## NaSi3BO8 [P-1]
r2SCAN meta-GGA results
unit cell volume: 293.5 Å³
number of formula units Z: 2

## SnSe [P21/m]
r2SCAN meta-GGA results
conventional cell volume: 111.6 Å³
number of atoms in the cell: 4

## RbSnI3 [Pnma]
DFT (PBE) results
volume of the conventional unit cell: 898.6 Å³
number of atoms in the cell: 20
volume per atom: 44.93 Å³

## Bi2Pd3S6 [P-3m1]
rev-vdW-DF2 results
volume of the conventional unit cell: 235.9 Å³
number of atoms in the cell: 11
volume per atom: 21.45 Å³

## Sc₄GaN₅ [I4̄]
optPBE-vdW results
cell volume V: 282.8 Å³
number of formula units Z: 2
volume per atom: 14.14 Å³

## VLaO₄ [P2₁/c]
r2SCAN+U results
unit cell volume (24 atoms): 334.3 Å³

## In₃₁RhSb₃₂ [P4̄3m]
r2SCAN+rVV10 results
cell volume V: 2198 Å³
number of atoms in the cell: 64
volume per atom: 34.34 Å³

## Cd2SSe [P3m1]
Stillinger-Weber (force field) results
cell volume: 209.8 Å³
number of formula units Z: 2

## AlB₂ [P6/mmm]
PET-OMAD-S (machine-learned potential) results
volume of the unit cell (3 atoms): 25.37 Å³

## GeO₂ [I4̄m2]
DFT-LDA results
unit cell volume (24 atoms): 381.1 Å³

## InSc₂N₃ [P4/mmm]
PET-MAD-S 1.6 (machine-learned potential) results
unit-cell volume: 141.0 Å³
number of formula units Z: 2

## CrPb2 [I4/mmm]
SevenNet-0 (machine-learned potential) results
remark: not the ground state
unit cell volume: 157.6 Å³
number of atoms in the cell: 6

## LaHfSb [I4/mmm]
r2SCAN meta-GGA results
cell volume (Z = 4): 335.2 Å³

## VScAs₂O₈ [C2/m]
PET-OMat-S (machine-learned potential) results
conventional cell volume (Z = 2): 306.2 Å³

## BiHfAl [P4/nmm]
DFT (PBEsol) results
unit cell volume: 135.6 Å³
number of atoms in the cell: 6
volume per atom: 22.60 Å³

## Ba₂S₃ [I4₁md]
r2SCAN meta-GGA results
cell volume: 583.4 Å³
number of atoms in the cell: 20

## Al₃YC₃ [P6₃/mmc]
r2SCAN meta-GGA results
volume of the conventional unit cell (14 atoms): 175.0 Å³

## Ti₃Te₄ [C2/m]
DFT-LDA results
unit cell volume (14 atoms): 319.1 Å³

## WTiO₄ [I4₁md]
r2SCAN+U results
unit cell volume: 265.7 Å³
number of atoms in the cell: 24

## BiTlNa₂I₄Br₂ [P1]
r2SCAN meta-GGA results
volume of the conventional unit cell: 396.1 Å³
number of formula units Z: 1

## InCoRh₂ [I4/mmm]
r2SCAN meta-GGA results
remark: doubtful: the cell isn't fully relaxed
unit-cell volume: 117.9 Å³
number of formula units Z: 2
volume per atom: 14.73 Å³

## VBiCaO₅ [P1̄]
r2SCAN meta-GGA results
unit cell volume (Z = 2): 236.0 Å³
volume per atom: 14.75 Å³

## rock-salt NbC [Fm-3m]
DFT-LDA results
cell volume V: 86.14 Å³
number of formula units Z: 4

## PbIn2S4 [Pnma]
r2SCAN+rVV10 results
cell volume: 621.6 Å³
number of atoms in the cell: 28